Calculated properties

r2SCAN+U predicts that cubic CdF6U (space group Fm-3m, No. 225) has a U local moment of 1.67 μB. r²SCAN gives tetragonal NiSnSr (space group P4/nmm, No. 129) an average partial charge on strontium by Bader partitioning of 1.31 e, an average partial charge on nickel by Bader partitioning of -0.51 e and an average partial charge on tin by Bader partitioning of -0.80 e.